Calculated properties

With GFN1-xTB (tight binding), we obtain for Si$_{3}$C$_{5}$ [P$\bar{4}$3m, cubic] an energy of mixing from Si and C in the Fd-3m structure of 367.9 meV/atom.